TaCo2 in C2/m, #12; optB86b-vdW; net magnetization 0.05 μB/atom
ordered In0.5Ga2.5N2 in P3m1, #156; DFT-r2SCAN; current spin polarization (I_maj − I_min)/(I_maj + I_min) 0.00 %; lowest Drude plasma frequency in any crystal direction 0.37 eV; ω_p (maximum over directions) 5.20 eV; resistivity scaling figure of merit ρ_0 × λ 22.2 10⁻¹⁶ Ω m²; best-axis resistivity scaling figure of merit ρ_0 × λ 14.9 10⁻¹⁶ Ω m²; root-mean-square Fermi speed ⟨v_F²⟩^(1/2) 6.66 10⁵ m/s
MgPd2PtO6 in Cmmm, #65; DFT-HSE06; calculated direct band gap 0.48 eV; calculated fundamental gap including spin–orbit effects 0.29 eV; calculated direct band gap with SOC 0.29 eV
CaZnGeO4 in Cmcm, #63; DFT-r2SCAN; oxygen 2p occupation number per atom 5.2; O 2p-band center vs. VBM (occupied states) -2.13 eV
RbV(SO4)2 in R-3, #148; r2SCAN+U; avg. on-site spring constant k of Rb 31 N/m; avg. on-site spring constant k of V 326 N/m; avg. on-site spring constant k of S 1208 N/m; avg. on-site spring constant k of O 366 N/m
La4RuGe in C2/c, #15; DFT-r2SCAN; lanthanum 5d occupation number per atom 2.2; centre of gravity of the occupied La 5d states with respect to the Fermi energy -1.61 eV; lanthanum 4f occupation number per atom 0.2; centre of gravity of the occupied La 4f states with respect to the Fermi energy -1.41 eV; ruthenium 4d occupation number per atom 7.3; centre of gravity of the occupied Ru 4d states with respect to the Fermi energy -2.13 eV
ThScRu4 in F-43m, #216; DFT-r2SCAN; current spin polarization (I_maj − I_min)/(I_maj + I_min) 0.00 %; lowest Drude plasma frequency in any crystal direction 3.00 eV; ω_p (maximum over directions) 3.00 eV; resistivity scaling figure of merit ρ_0 × λ 20.3 10⁻¹⁶ Ω m²; best-axis resistivity scaling figure of merit ρ_0 × λ 20.3 10⁻¹⁶ Ω m²; product of bulk resistivity and mean free path along the least favourable axis 20.3 10⁻¹⁶ Ω m²
SrVO2(PO4) in P21/c, at 300 K; DFT-r2SCAN; heat-carrier mean free path (median) 17 nm; thermal-conductivity-weighted median phonon group velocity 2.6 km s⁻¹; median lifetime of the phonons responsible for heat conduction 5.4 ps
ScMn6Sn6 in P6/mmm, #191, V_Mn (q = 0), Mn-rich; DFT-r2SCAN; formation energy before relaxation 0.80 eV; total moment difference (final − initial) 2.8 Bohr magnetons
infinite-layer SrFeO2 in P4/mmm, at 300 K; r2SCAN+U; ω at 50% κ_ph accumulation (100 nm grains) 131 cm-1; ω at 90% κ_ph accumulation (100 nm grains) 339 cm-1
K2NiSb2 in Cmcm; r2SCAN+rVV10; absolute value of the nuclear quadrupole coupling constant of antimony 373 MHz; highest Sb NQR frequency 112 MHz
tetragonal SrSnO3 in I4/mcm; DFT-r2SCAN; formation energy per atom -2.48 eV atom⁻¹
(11-20) Li4MgAu surface in P6/mmm, #191; DFT-r2SCAN; work function φ 3.45 eV
Cr3SnGe2 in P6/mmm, #191; DFT-PBEsol; lowest zone-center optical phonon frequency (negative if imaginary) 78.35 cm-1
AgHfTeO6 in C2/c, #15; DFT-r2SCAN; zz component of the Te electric-field-gradient tensor in its principal axis system 6.62 ×10²¹ V/m²; EFG asymmetry parameter η at the Te site 0.05
Sr3Cu2Sn4 in C2/m; DFT-r2SCAN; stiffness coefficient c44 28.7 GPa; stiffness coefficient c55 30.9 GPa; stiffness coefficient c66 25.4 GPa; stiffness coefficient c15 -9.7 GPa; stiffness coefficient c25 -10.4 GPa; stiffness coefficient c35 -12.7 GPa
Zr2Zn3Ga in Pmm2; r2SCAN+SOC; formation energy per atom -0.46 eV atom⁻¹
LaPdPb2Si in I4mm, #107, on the lattice of LaPdGe2Si; DFT (LDA); density of electronic states g(E) within roughly 0.2 eV on either side of the Fermi level 0.244 states/eV per atom
Zr3Ti3C2N4 in Pmm2, #25, +2.4% uniaxial strain along [010]; DFT-PBEsol; density of electronic states g(E) within roughly 0.4 eV on either side of the Fermi level 0.339 states/eV per atom; total energy per atom referenced to zero strain 9.133 meV/atom; tension-positive uniaxial stress 10.84 GPa
Na3Sc3MoO8 in C2/m, #12; r2SCAN+U; distance to the convex hull 46 meV/atom; ρ_calc 3.81 g/cm³
Ti8PbGe3 in Imm2, #44, at 2.5 GPa; DFT-r2SCAN; density of electronic states g(E) within roughly 0.4 eV on either side of the Fermi level 0.717 states/eV per atom
HfTi2Pd in P4mm, #99; DFT-r2SCAN; Fermi-level DOS projected onto Hf 5d orbitals (per eV per Hf atom) 0.88; Fermi-level DOS projected onto Ti 3d orbitals (per eV per Ti atom) 1.04; Fermi-level DOS projected onto Pd 4d orbitals (per eV per Pd atom) 0.19
GaN channel with an a-Ti0.9Hf0.1O1.22N0.52 dielectric; r2SCAN with hybrid band edges (remark: a learned potential made the glass); hole injection barrier -0.019 eV
Sr4N2Cl5 in Immm, #71; r2SCAN+rVV10; distance to the convex hull 33 meV/atom; atomization energy per atom 4.41 eV atom⁻¹; ρ_calc 3.45 g/cm³
BaWO4 in Cmcm; DFT-r2SCAN; zz component of the Ba electric-field-gradient tensor in its principal axis system 7.92 ×10²¹ V/m²; EFG asymmetry parameter η at the Ba site 0.06; absolute value of the nuclear quadrupole coupling constant of barium 45.2 MHz; highest Ba NQR frequency 22.6 MHz; zz component of the W electric-field-gradient tensor in its principal axis system 30.6 ×10²¹ V/m²; EFG asymmetry parameter η at the W site 0.49
Fe3IrPt4 in Pmma, #51; r2SCAN+SOC; magnetic polarization J (spin only) 1.15 T
CoNiSn6 in C2/m; DFT-r2SCAN; Fermi-level DOS projected onto Co 3d orbitals (per eV per Co atom) 0.71; Fermi-level DOS projected onto Ni 3d orbitals (per eV per Ni atom) 0.33; Fermi-level DOS projected onto Sn 5s orbitals (per eV per Sn atom) 0.062; Fermi-level DOS projected onto Sn 5p orbitals (per eV per Sn atom) 0.19
ordered LaAs0.5P0.5 in R-3m, #166; DFT-HSE06; calculated bandgap 0.00 eV
SrY2Te4 in Cmcm, #63; r2SCAN+SOC; VB spin splitting 0.00 meV; linear-in-k valence-band spin-splitting parameter 0.00 eV Å; conduction band spin-splitting energy 0.00 meV; spin-splitting coefficient α for conduction electrons 0.00 eV Å
rock-salt RbCl in Fm-3m; BLYP; high-frequency dielectric constant 2.22; vs measured: electronic permittivity 2.19 (rock-salt, square of optical refractive index)
NiPdTe2 in Immm, #71; DFT-HSE06; max abs(m) in Ni atomic spheres 0.98 Bohr magnetons
PbSn2I6 in R-3m; r2SCAN+rVV10; E(VB) − E(VB−1) 0.08 eV